| Crystal | Space group | Method | Result |
|---|---|---|---|
| rock salt AgCl | Fm3̄m | GGA-PBE | volume of the unit cell 176.6 Å³; number of atoms in the cell 8; volume per atom 22.08 Å³ |
| CaLi₂Sn₂Y | P3̄m1 | r²SCAN+D3(BJ) | volume of the unit cell 142.9 Å³; number of formula units Z 1; volume per atom 23.82 Å³ |
| RhTi₂ | I4/mmm | optB88-vdW | volume of the unit cell (Z = 2) 91.99 Å³ |
| CPdSi | F4̄3m | LDA | volume of the unit cell (Z = 4) 153.8 Å³ |
| Cr3F7 | P2/c | r²SCAN+U | volume of the unit cell (20 atoms) 274.6 Å³ |
| Nb5N4 | Cm | r²SCAN | volume of the unit cell 221.0 Å³; number of formula units Z 2; volume per atom 12.28 Å³ |
| AlCd | R3̄m | PET-MAD-S 1.6 (machine-learned potential) | volume of the unit cell (hexagonal axes, Z = 3) 113.6 Å³; volume per atom 18.94 Å³ |
| AuFeOTe | Cmme | GGA-PBE | volume of the unit cell (16 atoms) 309.2 Å³ |